crystal  space group  system  functional  remark  result  experimental value
Y2BiIrO8  Cmmm  at 300 K  r²SCAN  -  median phonon MFP for thermal transport 52 nm; median heat-carrier speed 3.2 km/s; median relaxation time τ of the heat carriers 15 ps  -
K$_{2}$O (110) (Fm-3m) deposited on Cu$_{2}$GeSe$_{3}$ (010) (Cc), lattice match 2  -  -  r2SCAN+rVV10  -  work of separation (WoS) 1.48 J/m2; shortest distance across the interface 1.73 Å; dipole potential step across the interface -2.81 eV  -
SrCu9Ge4  I4/mcm  -  r²SCAN  -  modulus of elasticity in shear 59.5 GPa; elastic modulus (E) 153 GPa; Poisson's ratio 0.29; volumetric mass density 7.87 g cm⁻³; K 119 GPa; universal anisotropy index (5G_V/G$_{R}$ + K$_{V}$/K$_{R}$ − 6) 0.15  -
WAl$_{4}$  Cm  -  r²SCAN  -  volumetric mass density 6.12 g cm⁻³; E$_{hull}$ (compound itself excluded from the hull) 34 meV per atom; energy of cohesion 4.62 eV/atom; Fermi-level density of states 0.33 per eV per atom  density 6.04 g/cm³ (X-ray)
Sc$_{3}$CuAu$_{2}$  P4/mmm  -  r²SCAN  -  imaginary part of the interband dielectric function at 3 eV 7.5; imaginary part of the interband dielectric function at 5 eV 8.3  -
Na$_{3}$PO$_{4}$ (sodium orthophosphate)  Pmn2$_{1}$  -  an optimally tuned hybrid (PBE-based)  -  min. direct gap minus E$_{g}$ (optimally tuned hybrid DFT) 0.02 eV; tuned short-range exact-exchange admixture 43.7 %; second central moment of the Wannier function used in the tuning procedure 3.04 Å²  -
C$_{12}$H$_{10}$Br$_{3}$N$_{2}$Sb  P-1  -  r2SCAN+rVV10  -  nearest-neighbour H–C distance 1.08 Å; nearest-neighbour N–C distance 1.34 Å; nearest-neighbour C–C distance 1.35 Å; nearest-neighbour N–Sb distance 2.40 Å; nearest-neighbour Sb–Br distance 2.60 Å; nearest-neighbour H–Br distance 2.72 Å  -
La$_{2}$Pt$_{4}$AgP$_{3}$  P-4m2  -  r²SCAN  -  reflectance at a wavelength of 450 nm 45 %; reflectance at a wavelength of 550 nm 44 %; reflectance at a wavelength of 633 nm 43 %; reflectance at a wavelength of 650 nm 42 %  -
Rb3KRh2O6  C2/m  -  r2SCAN shifted to the HSE06 gap  -  589 nm index of refraction with vibration direction nearly normal to (001) 1.67; refractive index at 589 nm for light polarized at 10° to a 2.12; n$_{b}$(589 nm) 3.24  -
K$_{6}$CdO$_{4}$  P6$_{3}$mc  -  r²SCAN  -  specific heat capacity at constant volume c$_{V}$ (T = 298 K) 0.618 J g⁻¹ K⁻¹  -
MgIrB  P-6m2  -  r²SCAN  -  percentage of solar radiation absorbed by an opaque slab 30 %; width of the hyperbolic frequency range 0.46 eV; interband ε$_{2}$ averaged over 800–2500 nm 24  -
Ba$_{3}$ZnO$_{4}$  Pnma  -  r2SCANh  -  ε$_{inf}$ 4.04; wavenumber of the lowest optical phonon at the Γ point 22 cm^-1; top of the phonon spectrum at Γ with the LO–TO correction applied 554 cm^-1  -
LaInH$_{6}$  R-3m  -  HSE06  -  N(E) within ~0.2 eV of E$_{F}$ 0.036 states/eV per atom  -
CsRbO$_{2}$Cl  Cm  -  r²SCAN  without LO-TO splitting  top zone-centre optical mode 1199 cm^-1  -
Sc$_{6}$CO$_{3}$N$_{2}$  C2/m  -  r²SCAN  -  imaginary part of the interband dielectric function at 3 eV 3.8; imaginary part of the interband dielectric function at 5 eV 4.6  -
ZnSnAsP  R3m  holes  HSE06 with spin–orbit coupling  -  absolute Seebeck coefficient S(T = 300 K) at doping level N = 1e+18 cm⁻³ 428 μV/K; absolute Seebeck coefficient S(T = 300 K) at doping level N = 1e+19 cm⁻³ 250 μV/K; absolute Seebeck coefficient S(T = 300 K) at doping level N = 1e+20 cm⁻³ 112 μV/K; absolute Seebeck coefficient S(T = 300 K) at doping level N = 1e+21 cm⁻³ 29 μV/K  -